{"formula": "Ac₂HAsO₂", "sg": "P3m1, No. 156", "xc": "r2SCAN meta-GGA", "magnetic moment per formula unit [μB]": 0.00}
{"formula": "AgLuSe₂ (silver lutetium selenide)", "sg": "P2₁2₁2₁, No. 19", "xc": "r2SCAN meta-GGA", "magnetic moment per formula unit [μB]": 0.00}
{"formula": "Ti₂Bi intermetallic", "sg": "I4/mmm, No. 139", "xc": "r2SCAN meta-GGA", "magnetic moment per formula unit [μB]": 0.00}
{"formula": "SrLu₂MgO₅ (strontium lutetium magnesium oxide)", "sg": "Cmcm, No. 63", "xc": "r2SCAN meta-GGA", "magnetic moment per formula unit [μB]": 0.00}
{"formula": "W₃FeS₄ (tungsten iron sulfide)", "sg": "P1̄, No. 2", "xc": "r2SCAN meta-GGA", "remark": "another spin order may be lower", "magnetic moment per formula unit [μB]": 3.98}
{"formula": "Sc₃B (scandium boride)", "sg": "P6̄m2, No. 187", "xc": "r2SCAN meta-GGA", "remark": "the magnetic order is undecided", "magnetic moment per formula unit [μB]": 1.6}
{"formula": "WTaTiGeC₂", "sg": "P6₃mc, No. 186", "xc": "r2SCAN meta-GGA", "magnetic moment per formula unit [μB]": 0.00}
{"formula": "Sc2Fe3Ga", "sg": "P63/mmc", "xc": "DFT (PBEsol)", "remark": "other calculations of this phase find no net moment", "magnetic moment per formula unit [μB]": 3.78}